At the r²SCAN level, IrSi(001)/Si(111) contact with Al dopant atoms on interfacial Si sites (0.65×10¹⁴ per cm²) (remark: another sort of site lies lower; an idealized interface; this method failed its lab check) shows an electron Schottky barrier height shift, doped minus undoped of 0.01 eV.